Calculations on Cu2 Ni1 Ru6 (Immm) with r2SCAN yield an average nearest-neighbor distance around Ru (CN = 12) of 2.629 Å.